Simulation summary

compound & symmetry & case & method & remark & result \\
\hline
LaNiP & I41md & - & DFT-r2SCAN & - & mean Bader basin volume V$_{Bader}$ of La 20.7 Å³; mean Bader basin volume V$_{Bader}$ of Ni 15.4 Å³; mean Bader basin volume V$_{Bader}$ of P 21.2 Å³ \\
Sc$_{2}$O$_{2}$Te & I4/mmm & - & DFT-r2SCAN & - & frequency of the highest polar LO mode 602 cm^-1 \\
LaCo & R$\bar{3}$m & Ni$_{\mathrm{Co}}$, 1 in 14 & DFT-r2SCAN & - & energy of substitution -0.63 eV \\
cubic K2TeBr6 & Fm-3m & - & r2SCAN+rVV10 & - & formation energy from the elements -1.13 eV per atom \\
Ti$_{3}$P$_{2}$Se & P6$_{3}$/mmc & - & DFT-r2SCAN & - & calculated density 4.80 g/cc; E$_{coh}$ per atom 5.16 eV per atom; DOS at E$_{F}$ 0.561 per eV per atom \\
YRhHgZn$_{3}$ & R3m & - & DFT-r2SCAN & - & formation energy from the elements -0.49 eV per atom \\
C$_{6}$H$_{4}$CuN$_{6}$O$_{4}$ & C2/m & - & r2SCAN+rVV10 and HSE06 & has imaginary modes & high-frequency dielectric constant ε$_{∞}$ 2.83; refr. index 1.68; double refraction 0.155; R (below E$_{g}$) 0.065; electronic contribution to the polarizability 22.2 Å³ per formula unit; frequency of the highest polar LO mode 3276 cm^-1 \\
MnRhSi & P$\bar{6}$2m & - & DFT-r2SCAN & - & mean Bader basin volume V$_{Bader}$ of Mn 11.0 Å³; mean Bader basin volume V$_{Bader}$ of Rh 17.6 Å³; mean Bader basin volume V$_{Bader}$ of Si 12.9 Å³ \\